optB86b-vdW gives auricupride (Cu3Au) a volume of the conventional unit cell (4 atoms) of 52.74 Å³.
DFT-PBEsol gives monoclinic AuGaGeSe4 (#5) a cell volume (14 atoms) of 337.5 Å³.
DFT (r2SCAN) predicts that trigonal Ti2NbAl9 (#164) has a volume of the unit cell (Z = 1) of 186.3 Å³.
DFT-PBE predicts that hexagonal Dy3MnAlS7 (#173) has a cell volume V (24 atoms) of 481.2 Å³.
DFT (LDA) gives LiAuSi2 (P-6m2) a cell volume V of 106.4 Å³ and a number of atoms in the cell of 4.
r2SCAN+rVV10 predicts that monoclinic Pt2Se3Te (#10) has a conventional cell volume of 264.7 Å³, a number of formula units Z of 2 and a volume per atom of 22.06 Å³.
r2SCAN+rVV10 predicts that rhombohedral BiTeF (#160) has a unit cell volume (hexagonal axes) of 242.1 Å³, a number of formula units Z of 3 and a volume per atom of 26.90 Å³.
HISS gives BaCa (P4/mmm) a cell volume of 114.1 Å³, a number of formula units Z of 1 and a volume per atom of 57.04 Å³.
DFT-PBEsol gives Hg5S4Se (I-4m2) a volume of the unit cell (20 atoms) of 524.0 Å³ and a volume per atom of 26.20 Å³.
PET-MAD-S 1.6 (machine-learned potential) gives příbramite (CuSbSe2) a unit cell volume of 387.2 Å³ and a number of formula units Z of 4.
HISS predicts that trigonal FrRbAg2Te2 (#164) has a unit cell volume (Z = 1) of 221.8 Å³.
DFT (r2SCAN) gives monoclinic Cs3KAu2Bi2 (#6) a conventional cell volume of 339.9 Å³ and a number of formula units Z of 1.